First-principles data

When ZrTi3N4 (Pm-3m) is calculated with r2SCAN, the heat capacity at constant pressure at 300 K is 160.0 J/(mol K), the specific heat at 300 K is 0.551 J/(g K) and the electrons part of heat capacity is 2.4 J/(mol K).

When hexagonal titanium monosulfide (TiS) (#187) is calculated with r2SCAN, the heat capacity at constant pressure at 300 K is 43.2 J/(mol K), the specific heat at 300 K is 0.542 J/(g K) and the electrons part of heat capacity is 0.2 J/(mol K). Experimentally, TiS (P63/mmc) has a heat capacity of 48.1 J/(mol K) (298.15 K).

We ran r2SCAN on B2 YIr (Pm-3m) and found that its heat capacity at constant pressure at 300 K is 49.2 J/(mol K), its specific heat at 300 K is 0.175 J/(g K) and its electrons part of heat capacity is 0.6 J/(mol K).

When tetragonal Hf5Te4 (#87) is calculated with r2SCAN, the heat capacity at constant pressure at 300 K is 225.0 J/(mol K), the specific heat at 300 K is 0.160 J/(g K) and the electrons part of heat capacity is 3.6 J/(mol K).

When Ti3B4 (Immm) is calculated with r2SCAN, the heat capacity at constant pressure at 300 K is 116.9 J/(mol K), the specific heat at 300 K is 0.627 J/(g K) and the electrons part of heat capacity is 1.4 J/(mol K).

We ran r2SCAN on cubic CuNi3 (#221) and found that its heat capacity at constant pressure at 300 K is 96.8 J/(mol K), its specific heat at 300 K is 0.404 J/(g K) and its electrons part of heat capacity is 2.8 J/(mol K).

When orthorhombic Si4Ti5 (#62) is calculated with r2SCAN, the heat capacity at constant pressure at 300 K is 198.0 J/(mol K), the specific heat at 300 K is 0.562 J/(g K) and the electrons part of heat capacity is 3.6 J/(mol K).

When cubic Pd16S7 (#217) is calculated with r2SCAN, the heat capacity at constant pressure at 300 K is 554 J/(mol K), the specific heat at 300 K is 0.288 J/(g K) and the electrons part of heat capacity is 9 J/(mol K).

When hexagonal LaMgPd (#189) is calculated with r2SCAN, the heat capacity at constant pressure at 300 K is 75.3 J/(mol K), the specific heat at 300 K is 0.279 J/(g K) and the electrons part of heat capacity is 1.5 J/(mol K).

When tetragonal In5IrLa (#123) is calculated with r2SCAN, the heat capacity at constant pressure at 300 K is 175.0 J/(mol K), the specific heat at 300 K is 0.194 J/(g K) and the electrons part of heat capacity is 1.4 J/(mol K).

We ran r2SCAN on NbNiGe (Pnma) and found that its heat capacity at constant pressure at 300 K is 71.4 J/(mol K), its specific heat at 300 K is 0.319 J/(g K) and its electrons part of heat capacity is 1.2 J/(mol K).

We ran r2SCAN on HfMn6Ge6 (P6/mmm) and found that its heat capacity at constant pressure at 300 K is 308 J/(mol K), its specific heat at 300 K is 0.326 J/(g K) and its electrons part of heat capacity is 3 J/(mol K).

When hexagonal pentatitanium trisilicide (Ti5Si3) is calculated with r2SCAN, the heat capacity at constant pressure at 300 K is 177.6 J/(mol K), the specific heat at 300 K is 0.550 J/(g K) and the electrons part of heat capacity is 3.2 J/(mol K). Experiment gives it a heat capacity of 187 J/(mol K) (298.15 K).

We ran r2SCAN on hexagonal Cu2La (#191) and found that its heat capacity at constant pressure at 300 K is 75.3 J/(mol K), its specific heat at 300 K is 0.283 J/(g K) and its electrons part of heat capacity is 1.2 J/(mol K).

When cubic aluminum (Al) (#225) is calculated with r2SCAN, the heat capacity at constant pressure at 300 K is 23.4 J/(mol K), the specific heat at 300 K is 0.867 J/(g K) and the electrons part of heat capacity is 0.3 J/(mol K). Measurements on Al (Fm-3m) find a heat capacity of 24.4 J/(mol K) (near room temperature).

When beta-Ti3Au (Pm-3n) is calculated with r2SCAN, the heat capacity at constant pressure at 300 K is 97.2 J/(mol K), the specific heat at 300 K is 0.285 J/(g K) and the electrons part of heat capacity is 2.4 J/(mol K).

When hexagonal Sc8Te (#189) is calculated with r2SCAN, the heat capacity at constant pressure at 300 K is 221.4 J/(mol K), the specific heat at 300 K is 0.454 J/(g K) and the electrons part of heat capacity is 6.3 J/(mol K).

When monoclinic GeSiTi (#15) is calculated with r2SCAN, the heat capacity at constant pressure at 300 K is 69.3 J/(mol K), the specific heat at 300 K is 0.466 J/(g K) and the electrons part of heat capacity is 0.6 J/(mol K).

When hexagonal molybdenum mononitride (MoN) (#194) is calculated with r2SCAN, the heat capacity at constant pressure at 300 K is 39.4 J/(mol K), the specific heat at 300 K is 0.358 J/(g K) and the electrons part of heat capacity is 0.6 J/(mol K).